Simulation summary

With PBEsol, we obtain for YMoPb (P4/nmm) a volume of the conventional unit cell (6 atoms) of 135.0 Å³. With r2SCAN, we obtain for potassium metatantalate (KTaO$_3$) (Pm$\bar{3}$m) a cell volume of 63.81 Å³, a number of formula units Z of 1 and a volume per atom of 12.76 Å³. Calculations on V2WMo5 (I4/mmm) with r2SCAN yield a cell volume V (16 atoms) of 240.8 Å³. Calculations on Y4ZrN5 (I4/m) with r2SCAN+SOC yield a unit cell volume (Z = 2) of 279.9 Å³. With OFR2, we obtain for CrSi (P213) a unit cell volume (8 atoms) of 94.14 Å³. Calculations on Lu$_2$TaNbO$_8$ (P2) with MACE-MPA-0 (machine-learned potential) yield a cell volume V of 151.9 Å³, a number of atoms in the cell of 12 and a volume per atom of 12.66 Å³. With r2SCAN, we obtain for AgMn(SeO$_4$)$_2$ (P$\bar{1}$) a unit-cell volume of 153.7 Å³ and a number of atoms in the cell of 12. With rev-vdW-DF2, we obtain for rhombohedral germanium(II) selenide a volume of the unit cell (hexagonal axes, 6 atoms) of 138.5 Å³. With AM05, we obtain for zinc-blende gallium monoarsenide (F$\bar{4}$3m) a volume of the unit cell (Z = 4) of 186.2 Å³ and a volume per atom of 23.27 Å³. Calculations on BaSrCuO$_3$ (Imm2) with SevenNet-0+D3(BJ) (machine-learned potential) yield a volume of the conventional unit cell of 190.5 Å³, a number of atoms in the cell of 12 and a volume per atom of 15.87 Å³. With PBE, we obtain for VMo$_2$TaC$_4$ (R3m) a volume of the conventional unit cell (hexagonal axes) of 247.5 Å³ and a number of formula units Z of 3. Calculations on stannous sulfide (SnS) (Ama2) with rev-vdW-DF2 yield a unit cell volume of 194.7 Å³ and a number of formula units Z of 4. Calculations on Ca2Au3As4 (P4mm) with r2SCAN yield a cell volume V of 192.6 Å³, a number of atoms in the cell of 9 and a volume per atom of 21.40 Å³. With r2SCAN, we obtain for TiTaC$_2$ (P4/mmm) a unit cell volume of 42.68 Å³, a number of formula units Z of 1 and a volume per atom of 10.67 Å³. With SCAN, we obtain for Nb$_2$VS$_3$ (R32) a volume of the conventional unit cell (hexagonal axes, 18 atoms) of 269.6 Å³. Calculations on MnNi (P4/mmm) with PBEsol yield a unit cell volume (2 atoms) of 22.10 Å³. Calculations on Ba2Ir9Al9 (P4/nmm) with r2SCAN+rVV10 yield a cell volume (Z = 2) of 672.0 Å³ and a volume per atom of 16.80 Å³. Calculations on AuZn$_5$ (P$\bar{6}$2m) with BEEF-vdW yield a cell volume V of 94.71 Å³ and a number of formula units Z of 1. With HISS, we obtain for LaEuPd$_6$Au$_4$ (Immm) a conventional cell volume of 471.7 Å³ and a number of atoms in the cell of 24. Calculations on Pb2ZrSnO6 (P4mm) with PBEsol yield a cell volume (Z = 1) of 140.8 Å³ and a volume per atom of 14.08 Å³. With r2SCAN, we obtain for Ta$_4$Fe$_3$Ru (P4/mmm) a conventional cell volume (Z = 1) of 118.3 Å³. Calculations on CaGeO (P4/nmm) with PBEsol yield a cell volume V (Z = 2) of 96.54 Å³. Calculations on K2PrCl5 (No. 62) with r2SCAN+rVV10 yield a unit cell volume (32 atoms) of 867.5 Å³ and a volume per atom of 27.11 Å³. With r2SCAN, we obtain for Zr$_2$GaN (P6$_3$/mmc) a volume of the unit cell of 128.9 Å³ and a number of atoms in the cell of 8.